We ran DFT (PBEsol) on Al$_2$NP (space group P3m1) (-2% biaxial strain in the (0001) plane) and found that its lowest zone-center optical phonon frequency (negative if imaginary) is 142.5 cm-1.
When HgPb5Bi2 (space group I4/mmm) is calculated with r2SCAN+rVV10, the atomic volume is 30.1 A^3/atom.
When Cs2YbCl4 (space group I4/mmm) is calculated with r2SCAN+rVV10, the density is 3.97 g/cm³, the energy relative to competing phases is 6 meV per atom and the cohesive energy per atom is 3.82 eV/atom.
We ran DFT (PBEsol) on B1 SZn (remark: doubtful) and found that its DOS near E$_F$ (about ±0.2 eV) is 0.135 states/eV per atom.
We ran HSE06 hybrid DFT on BaZn$_2$Sb$_2$ (barium zinc antimonide) (space group Pnma) and found that its theoretical electronic band gap is 0.27 eV.
We ran DFT (PBE) on cubic RbPbI3 (space group Pm-3m) and found that its electron effective mass m* is 0.18 mₑ.
When CaCd$_2$Sb$_2$ (calcium cadmium antimonide) (space group P$\bar{3}$m1) is calculated with PW91+SOC, the theoretical electronic band gap is 0.00 eV.
When intermetallic K$_2$CaMgBi$_2$ (space group Pccm) is calculated with r2SCAN+rVV10, the atomic volume is 36.5 A^3/atom.
When VRu$_3$C (vanadium ruthenium carbide) (space group Pm$\bar{3}$m) is calculated with r2SCAN meta-GGA, the site magnetic moment (max.) is 1.67 μB, the volume magnetization μ$_{0M}$ is 0.15 T, the abs((N_↑ − N_↓)/(N_↑ + N_↓)) at E$_F$ is 69 % and the energy change from FM to the most stable non-FM ordering is 17 meV per magnetic atom.
We ran r2SCAN meta-GGA on intermetallic LaFeSn$_2$ (space group P4/nmm) and found that its density is 6.90 g/cm³, its energy relative to competing phases is 203 meV per atom, its cohesive energy per atom is 4.12 eV/atom and its electronic density of states at the Fermi level N(E$_F$) is 0.82 per eV per atom.
We ran DFT (PBE) on AlBPSb (space group P3m1) and found that its formation enthalpy is -0.08 eV/atom.
When TbBiTe$_3$ (terbium bismuth telluride) (space group R$\bar{3}$m) is calculated with r2SCAN meta-GGA, the high-frequency relative permittivity is 14.06.
When Sr2Hf2Ta2O11 (space group P-1) (compare: mixture) is calculated with RPBE against the same mixture, the RPBE energy relative to the mixture of competing phases is 33 meV per atom.
We ran r2SCAN+rVV10 on LaTeCl (space group P4/nmm) and found that its Fröhlich polaron coupling constant α$_e$ of conduction-band electrons is 1.18 and its large electron polaron binding energy is 28.3 meV.
When Ti2NbCN2 (space group I4mm) is calculated with r2SCAN meta-GGA, the bulk resistivity × MFP, c direction is 21.37 10⁻¹⁶ Ω m².
When C$_2$SiW (space group P6$_3$mc) is calculated with LAK, the theoretical electronic band gap is 0.00 eV.
When B$_2$F$_7$Rb (space group C2) is calculated with r2SCAN+rVV10, the density is 2.92 g/cm³, the energy relative to competing phases is 8 meV per atom and the cohesive energy per atom is 5.13 eV/atom.
When AgH$_8$Li$_2$N$_4$Na (space group C2) is calculated with PET-MAD-S 1.6 (machine-learned potential), the formation enthalpy is -0.34 eV/atom.
When Cu2RhPt (space group P4mm) is calculated with PET-MAD-S 1.6 (machine-learned potential), the lowest zone-center optical phonon frequency (negative if imaginary) is 103.8 cm-1.
When half-Heusler BiLaPd is calculated with HSE06 hybrid DFT, the theoretical min. direct gap is 0.90 eV, the density is 9.16 g/cm³ and the energy relative to competing phases is -131 meV per atom.
We ran G0W0 from r2SCAN (with r2SCAN's spin-orbit coupling added) on tetragonal CdMoTeO₆ (space group P4̄2₁m) and found that its minimum vertical band gap from one-shot GW with spin-orbit coupling is 5.01 eV and its theoretical G₀W₀+SOC gap difference E$_g$(direct) − E$_g$(fundamental) is 0.05 eV.
When Na$_2$CdSe$_2$ (sodium cadmium selenide) (space group Cmc2$_1$) is calculated with r2SCAN+rVV10, the density is 4.27 g/cm³, the energy relative to competing phases is 1 meV per atom and the cohesive energy per atom is 2.87 eV/atom.
When CrSe (chromium selenide) (space group P4$_2$/mmc) is calculated with r2SCAN+rVV10, the density is 4.63 g/cm³, the energy relative to competing phases is 188 meV per atom and the cohesive energy per atom is 3.76 eV/atom. Experimentally, CrSe (hexagonal, P63/mmc) has a density of 6.1 g/cm³ (298 K).
When CaAuCl (calcium gold chloride) (space group R$\bar{3}$m) is calculated with r2SCAN meta-GGA, the density is 5.56 g/cm³, the energy relative to competing phases is 136 meV per atom and the cohesive energy per atom is 3.88 eV/atom.